Simulation summary

Formula & Space group & Theory & Hull distance [meV per atom] & E$_{coh}$ [eV/atom] & Density of states at the Fermi energy [per eV per atom] & Unrenormalized Sommerfeld coefficient γ$_{0}$ [mJ/(mol K²)] & Density [g/cm³] \\
\hline
Nb$_{3}$Gd$_{2}$Ge$_{4}$ & Pnma & r²SCAN & 0.0 & 5.54 & 0.34 & 7.20 & 8.53 \\